DFT results

r2SCAN gives Sc3Ir in Pnma, No. 62 a unit cell volume (Z = 4) of 342.2 Å³.
MEAM (force field) predicts that MnFeNi6 in Cmmm, No. 65 has a unit cell volume of 360.6 Å³, a number of atoms in the cell of 32 and a volume per atom of 11.27 Å³.
PBEsol predicts that foordite (Nb2SnO6) has a cell volume (36 atoms) of 463.8 Å³ and a volume per atom of 12.88 Å³.
r2SCAN gives Pt2InGe in Pmmn a unit cell volume of 148.2 Å³ and a number of atoms in the cell of 8.
rev-vdW-DF2 predicts that AlBNSb in Cm, No. 8 has a conventional cell volume of 252.2 Å³, a number of atoms in the cell of 16 and a volume per atom of 15.76 Å³.
HSE06 predicts that Mo2IrCuAl2 in F222 has a unit cell volume (Z = 4) of 353.7 Å³.
PET-OMAD-S (machine-learned potential) gives LaSe2 in C2/m, No. 12 a unit cell volume of 346.3 Å³ and a number of atoms in the cell of 12.
HSE06 predicts that Ba(SCN)Cl in P21/m, No. 11 has a cell volume V of 239.3 Å³ and a number of atoms in the cell of 10.